Computed values

DFT (r2SCAN) run on Pb₂SeSnTe₂ [Cm] (remark: doubtful: the cells may differ in a second way, such as a distortion that only some of them made, so their differences needn't come from the stated change) finished: V/N = 32.2 Å^3/atom
DFT (r2SCAN) run on BaInRh [Pnma] finished: ε″ (interband, 3 eV) = 11, ε″ (interband, 5 eV) = 3.6
HSE06 + SOC run on AlAsP (25% P)/GaAsP (56.25% P), pseudomorphic on AlAs₀.₈₁₂₅P₀.₁₈₇₅(001) finished: conduction band offset Ec(GaAs₀.₄₃₇₅P₀.₅₆₂₅) − Ec(AlAs₀.₇₅P₀.₂₅) = 0.292 eV, valence band offset Ev(AlAs₀.₇₅P₀.₂₅) − Ev(GaAs₀.₄₃₇₅P₀.₅₆₂₅) = -0.496 eV, theoretical band gap Eg of AlAs₀.₇₅P₀.₂₅ = 1.978 eV, theoretical band gap Eg of GaAs₀.₄₃₇₅P₀.₅₆₂₅ = 1.775 eV
optPBE-vdW run on Cr2Pt [Fd-3m] (remark: without LO-TO splitting) finished: highest Γ-point phonon frequency = 272 cm⁻¹
DFT (r2SCAN) run on Ag₂Ca₅Ge [I4/mcm] finished: Fermi-level DOS projected onto Ca 3d orbitals (per eV per Ca atom) = 0.33, Fermi-level DOS projected onto Ag 4d orbitals (per eV per Ag atom) = 0.022, Fermi-level DOS projected onto Ge 4s orbitals (per eV per Ge atom) = 0.013, Fermi-level DOS projected onto Ge 4p orbitals (per eV per Ge atom) = 0.37
DFT (r2SCAN) run on B₄Os₄Sm (001) [P4₂/n], Os₂B₂-terminated, with Sm beneath finished: WF = 4.42 eV
r2SCAN+rVV10 shifted to the HSE06 gap run on C₁₀H₁₀O₂S₂ [C2/c] finished: optical absorption edge at 1 μm⁻¹ (direct transitions only) = 4.60 eV, theoretical energy difference ΔE (absorption onset minus band gap) = 0.05 eV, optical absorption edge at 10 μm⁻¹ (direct transitions only) = 4.69 eV, α_dir(589 nm) = 0.00 per μm, ideal solar cell efficiency for a 0.5 μm thick absorber with direct absorption only = 0.0 %
DFT (r2SCAN) run on AuBr₃Rb₄ [Cmmm] finished: static εr = 5.1